First-principles data

HfTiAl (P63/mmc)
functional: r2SCAN meta-GGA
E_hull: 19 meV per atom
atomisation energy per atom: 5.22 eV per atom
D(E_F): 0.86 per eV per atom
bare electronic specific heat coefficient γ: 6.06 mJ/(mol K²)
ρ: 7.75 g/cm^3
heat of formation with spin-orbit effects included: -0.343 eV per atom

Nb4AuC2Se (P-6m2)
functional: r2SCAN meta-GGA
E_hull: 39 meV per atom
atomisation energy per atom: 6.48 eV per atom
D(E_F): 0.46 per eV per atom
bare electronic specific heat coefficient γ: 8.64 mJ/(mol K²)
ρ: 9.38 g/cm^3
heat of formation with spin-orbit effects included: -0.621 eV per atom

Ba3Cu3Si2 (R-3m)
functional: r2SCAN meta-GGA
E_hull: 23 meV per atom
atomisation energy per atom: 3.68 eV per atom
D(E_F): 0.42 per eV per atom
bare electronic specific heat coefficient γ: 7.92 mJ/(mol K²)
ρ: 5.52 g/cm^3

Ca2LaZn4Si4 (Immm)
functional: r2SCAN meta-GGA
E_hull: 14 meV per atom
atomisation energy per atom: 3.47 eV per atom
D(E_F): 0.38 per eV per atom
bare electronic specific heat coefficient γ: 9.9 mJ/(mol K²)
ρ: 4.49 g/cm^3

ordered YSb0.8P0.2 (I4/mmm)
functional: r2SCAN+rVV10
E_hull: 45 meV per atom
atomisation energy per atom: 5.10 eV per atom
D(E_F): 0.11 per eV per atom
bare electronic specific heat coefficient γ: 0.50 mJ/(mol K²)
ρ: 5.66 g/cm^3
heat of formation with spin-orbit effects included: -1.458 eV per atom

TlNiOs2O8 (P-3)
functional: r2SCAN+U
E_hull: 130 meV per atom
D(E_F): 0.59 per eV per atom
bare electronic specific heat coefficient γ: 16.7 mJ/(mol K²)
ρ: 6.88 g/cm^3
heat of formation with spin-orbit effects included: -1.045 eV per atom

Ti3Fe2 (P4/mmm)
functional: r2SCAN meta-GGA
E_hull: 26 meV per atom
atomisation energy per atom: 4.83 eV per atom
D(E_F): 0.51 per eV per atom
bare electronic specific heat coefficient γ: 6.00 mJ/(mol K²)
ρ: 6.26 g/cm^3

V7Pd (I4/mmm)
functional: r2SCAN meta-GGA
E_hull: 9 meV per atom
atomisation energy per atom: 4.69 eV per atom
D(E_F): 0.80 per eV per atom
bare electronic specific heat coefficient γ: 15.04 mJ/(mol K²)
ρ: 7.20 g/cm^3

SrAg5Al7 (Imm2)
functional: r2SCAN meta-GGA
E_hull: 11 meV per atom
atomisation energy per atom: 3.32 eV per atom
D(E_F): 0.24 per eV per atom
bare electronic specific heat coefficient γ: 7.3 mJ/(mol K²)
ρ: 5.76 g/cm^3

PbTe3 (P4/mmm)
functional: r2SCAN+rVV10
E_hull: 63 meV per atom
atomisation energy per atom: 2.84 eV per atom
D(E_F): 0.34 per eV per atom
bare electronic specific heat coefficient γ: 3.24 mJ/(mol K²)
ρ: 7.40 g/cm^3
heat of formation with spin-orbit effects included: -0.144 eV per atom

Hf6AuBi2 (P-62m)
functional: r2SCAN meta-GGA
E_hull: 22 meV per atom
atomisation energy per atom: 5.40 eV per atom
D(E_F): 0.56 per eV per atom
bare electronic specific heat coefficient γ: 11.79 mJ/(mol K²)
ρ: 13.99 g/cm^3
heat of formation with spin-orbit effects included: -0.272 eV per atom

Ba2MgAg3Al4 (P-4m2)
functional: r2SCAN meta-GGA
E_hull: 107 meV per atom
atomisation energy per atom: 3.05 eV per atom
D(E_F): 0.63 per eV per atom
bare electronic specific heat coefficient γ: 14.8 mJ/(mol K²)
ρ: 4.97 g/cm^3

CeNi5B2 (Immm)
functional: r2SCAN meta-GGA
E_hull: 39 meV per atom
atomisation energy per atom: 5.34 eV per atom
D(E_F): 0.54 per eV per atom
bare electronic specific heat coefficient γ: 10.24 mJ/(mol K²)
ρ: 8.45 g/cm^3

Mg15Co (P-6m2)
functional: r2SCAN meta-GGA
E_hull: 64 meV per atom
atomisation energy per atom: 1.83 eV per atom
D(E_F): 0.35 per eV per atom
bare electronic specific heat coefficient γ: 13.1 mJ/(mol K²)
ρ: 2.04 g/cm^3

AgZn8Ga5 (I-4)
functional: r2SCAN meta-GGA
E_hull: 92 meV per atom
atomisation energy per atom: 1.98 eV per atom
D(E_F): 0.27 per eV per atom
bare electronic specific heat coefficient γ: 8.7 mJ/(mol K²)
ρ: 6.87 g/cm^3

La4Ir2Ag5 (P2/m)
functional: r2SCAN meta-GGA
E_hull: 55 meV per atom
atomisation energy per atom: 4.45 eV per atom
D(E_F): 0.44 per eV per atom
bare electronic specific heat coefficient γ: 11.3 mJ/(mol K²)
ρ: 9.02 g/cm^3
heat of formation with spin-orbit effects included: -0.413 eV per atom

Sr2Rh4ZnGe3 (P-4m2)
functional: r2SCAN meta-GGA
E_hull: 10 meV per atom
atomisation energy per atom: 4.58 eV per atom
D(E_F): 0.39 per eV per atom
bare electronic specific heat coefficient γ: 9.3 mJ/(mol K²)
ρ: 7.77 g/cm^3

TaV4Mo5 (P4/mmm)
functional: r2SCAN meta-GGA
E_hull: 26 meV per atom
atomisation energy per atom: 5.60 eV per atom
D(E_F): 0.66 per eV per atom
bare electronic specific heat coefficient γ: 15.5 mJ/(mol K²)
ρ: 9.71 g/cm^3
heat of formation with spin-orbit effects included: -0.125 eV per atom

HfZr3N (Pmn21)
functional: r2SCAN meta-GGA
E_hull: 17 meV per atom
atomisation energy per atom: 6.47 eV per atom
D(E_F): 0.61 per eV per atom
bare electronic specific heat coefficient γ: 7.15 mJ/(mol K²)
ρ: 8.06 g/cm^3
heat of formation with spin-orbit effects included: -0.826 eV per atom

Ti4Co2Pt3 (P-3m1)
functional: r2SCAN meta-GGA
E_hull: 75 meV per atom
atomisation energy per atom: 5.71 eV per atom
D(E_F): 0.50 per eV per atom
bare electronic specific heat coefficient γ: 10.62 mJ/(mol K²)
ρ: 11.12 g/cm^3
heat of formation with spin-orbit effects included: -0.684 eV per atom

Hf10C9 (C2/c)
functional: r2SCAN meta-GGA
E_hull: 0.0 meV per atom
atomisation energy per atom: 8.01 eV per atom
D(E_F): 0.20 per eV per atom
bare electronic specific heat coefficient γ: 8.9 mJ/(mol K²)
ρ: 12.57 g/cm^3
heat of formation with spin-orbit effects included: -1.060 eV per atom

Sc5InSi2 (I4/mcm)
functional: r2SCAN meta-GGA
E_hull: 22 meV per atom
atomisation energy per atom: 4.67 eV per atom
D(E_F): 0.68 per eV per atom
bare electronic specific heat coefficient γ: 12.80 mJ/(mol K²)
ρ: 3.90 g/cm^3

AuCd-type MoIr
functional: r2SCAN meta-GGA
E_hull: 0.0 meV per atom
atomisation energy per atom: 6.72 eV per atom
D(E_F): 0.65 per eV per atom
bare electronic specific heat coefficient γ: 3.04 mJ/(mol K²)
ρ: 16.24 g/cm^3
heat of formation with spin-orbit effects included: -0.341 eV per atom

Ti6ON2 (P-31m)
functional: r2SCAN meta-GGA
E_hull: 15 meV per atom
atomisation energy per atom: 6.12 eV per atom
D(E_F): 0.67 per eV per atom
bare electronic specific heat coefficient γ: 14.31 mJ/(mol K²)
ρ: 4.99 g/cm^3